{"formula": "Mo3VSe4Te4", "sg": "Pm", "xc": "PBEsol+DMFT", "electronic specific heat coefficient [mJ/(mol K²)]": 13.10}
{"formula": "CuY₂P₂O", "sg": "C2/m, monoclinic", "xc": "DFT-r2SCAN", "constant-volume heat capacity (Cv, 50 K) [J/(mol K)]": 28.8, "constant-volume heat capacity (Cv, 100 K) [J/(mol K)]": 72.6, "constant-volume heat capacity (Cv, 200 K) [J/(mol K)]": 116.4, "constant-volume heat capacity (Cv, 298 K) [J/(mol K)]": 132.6, "constant-volume heat capacity (Cv, 600 K) [J/(mol K)]": 145.2, "constant-volume heat capacity (Cv, 1000 K) [J/(mol K)]": 148.2}
{"formula": "Na4LiBi5", "sg": "P4/mmm", "xc": "r²SCAN+rVV10", "energy above the hull (EAH) [meV atom⁻¹]": 3, "cohesive energy [eV/atom]": 2.28, "electronic DOS g(EF) [per eV per atom]": 0.32, "bare Sommerfeld coefficient [mJ/(mol K²)]": 7.6, "volumetric mass density [g/cm^3]": 7.07, "SOC-corrected formation energy [eV/atom]": -0.397}
{"formula": "Pa₂AcO₆", "sg": "P3̄m1, trigonal", "xc": "DFT-r2SCAN", "energy above the hull (EAH) [meV atom⁻¹]": 0.0, "cohesive energy [eV/atom]": 7.61, "electronic DOS g(EF) [per eV per atom]": 0.32, "bare Sommerfeld coefficient [mJ/(mol K²)]": 6.75, "volumetric mass density [g/cm^3]": 9.95, "SOC-corrected formation energy [eV/atom]": -3.922}
{"formula": "Bi₂In₂NaFr", "sg": "P3̄m1, trigonal", "xc": "r²SCAN+rVV10", "energy above the hull (EAH) [meV atom⁻¹]": 21, "electronic DOS g(EF) [per eV per atom]": 0.20, "bare Sommerfeld coefficient [mJ/(mol K²)]": 2.82, "volumetric mass density [g/cm^3]": 6.81, "SOC-corrected formation energy [eV/atom]": -0.355}
{"formula": "Ga₆Ni₆La", "sg": "Immm, orthorhombic", "xc": "DFT-r2SCAN", "energy above the hull (EAH) [meV atom⁻¹]": 64, "cohesive energy [eV/atom]": 4.18, "electronic DOS g(EF) [per eV per atom]": 0.53, "bare Sommerfeld coefficient [mJ/(mol K²)]": 16.1, "volumetric mass density [g/cm^3]": 8.36}
{"formula": "glassy Si₀.₇₁La₀.₂₁B₀.₀₈O₀.₄₆N₀.₉₃", "xc": "r²SCAN+rVV10", "remark": "a learned potential made the glass", "vibrational entropy S_vib at 300 K [k_B per atom]": 1.68, "ZPVE [meV atom⁻¹]": 100}
{"formula": "Ga₄Mg₄Ba₅", "sg": "I4/m, tetragonal", "xc": "DFT-r2SCAN", "energy above the hull (EAH) [meV atom⁻¹]": 46, "cohesive energy [eV/atom]": 2.49, "electronic DOS g(EF) [per eV per atom]": 0.72, "bare Sommerfeld coefficient [mJ/(mol K²)]": 22.1, "volumetric mass density [g/cm^3]": 4.26}
{"formula": "MoNbN", "sg": "P4/nmm, tetragonal", "case": "-2% isotropic strain within the (001) plane", "xc": "PBEsol+DMFT", "electronic specific heat coefficient [mJ/(mol K²)]": 1.860}
{"formula": "AlIrBa", "sg": "Pnma, orthorhombic", "xc": "DFT-r2SCAN", "energy above the hull (EAH) [meV atom⁻¹]": 200, "cohesive energy [eV/atom]": 4.74, "electronic DOS g(EF) [per eV per atom]": 0.48, "bare Sommerfeld coefficient [mJ/(mol K²)]": 3.39, "volumetric mass density [g/cm^3]": 7.61, "SOC-corrected formation energy [eV/atom]": -0.463}
{"formula": "Zn₃AuRh₂Zr₃", "sg": "P6̄2m, hexagonal", "xc": "DFT-r2SCAN", "energy above the hull (EAH) [meV atom⁻¹]": 15, "cohesive energy [eV/atom]": 4.63, "electronic DOS g(EF) [per eV per atom]": 0.64, "bare Sommerfeld coefficient [mJ/(mol K²)]": 13.50, "volumetric mass density [g/cm^3]": 9.37, "SOC-corrected formation energy [eV/atom]": -0.663}
{"formula": "Mo₂SSeTe₂", "sg": "P3m1, trigonal", "xc": "PBEsol+DMFT", "electronic specific heat coefficient [mJ/(mol K²)]": 1.728}
{"formula": "Fe₈Co", "sg": "I4/mmm, tetragonal", "xc": "PBEsol+DMFT", "electronic specific heat coefficient [mJ/(mol K²)]": 66.222}
{"formula": "Pb2OClF", "sg": "Cmme", "xc": "DFT-r2SCAN", "phonon entropy at 50 K [J/(mol K)]": 32.5, "phonon entropy at 100 K [J/(mol K)]": 78.5, "phonon entropy at 200 K [J/(mol K)]": 144.5, "phonon entropy at 298 K [J/(mol K)]": 189.0, "phonon entropy at 600 K [J/(mol K)]": 273.0, "phonon entropy at 1000 K [J/(mol K)]": 336.0}
{"formula": "SnPdSb", "sg": "F4̄3m, cubic", "xc": "PBEsol+DMFT", "electronic specific heat coefficient [mJ/(mol K²)]": 4.128}
{"formula": "TbTiSi", "sg": "P4/nmm", "xc": "DFT-r2SCAN", "energy above the hull (EAH) [meV atom⁻¹]": 0.0, "electronic DOS g(EF) [per eV per atom]": 0.41, "bare Sommerfeld coefficient [mJ/(mol K²)]": 2.88, "volumetric mass density [g/cm^3]": 6.26, "net magnetic moment excluding 4f moments [μB per formula unit]": 0.21}